DFT results

NaCd2AlTe4 (Pmn21) by r2SCAN+rVV10 → static εr 8.9
Y3ZrIr8 (R3m) by r²SCAN → second-order elastic constant C11 378 GPa, second-order elastic constant C12 157 GPa, second-order elastic constant C13 148 GPa, second-order elastic constant C33 370 GPa, second-order elastic constant C44 84.8 GPa, second-order elastic constant C14 -17.8 GPa
monoclinic GaAgOS(110) (P21/c) by r²SCAN → specific surface energy 0.34 J/m²
rhombohedral Bi2Sr3O4Te2 (R-3m) by LDA → effective mass of electrons 0.47 m_e
tetragonal MnTlLiBr4 (I-4) by r2SCAN+U+rVV10 → valence-band hole effective mass within the ab plane 1.8 m_e, effective hole mass along the crystallographic c axis 1.8 m_e
trigonal AlB5N6 (P3m1), -3.6% biaxial strain in the (10-10) plane by GW (G0W0 from PBE) → calculated electronic band gap 4.93 eV
Y2ZrIn2 (Immm) by AM05 → density of electronic states g(E) within roughly 0.2 eV on either side of the Fermi level 1.145 states/eV per atom
tetragonal Y4Na5Si4O16F (I-4) by r²SCAN (remark: signs depend on the cell's orientation) → d31 (SHG) -0.13 pm/V, d14 (SHG) -0.02 pm/V